With DFT (r2SCAN), we obtain for cubic AlZrAu<sub>2</sub> (space group Fm-3m, no. 225) a total magnetic moment per formula unit of 0.00 μB.

With r2SCAN+U+rVV10, we obtain for FeOBr (space group Pca21) a net magnetic moment of 0.00 μB/formula unit.

With B3LYP, we obtain for marcasite FeTe2 (space group Pnnm) a magnetic moment of 0.00 μB/formula unit.

Calculations on cubic IrSr<sub>2</sub> (space group Fm-3m, no. 225) with r2SCAN+rVV10 yield a total spin moment per formula unit of 0.00 μB.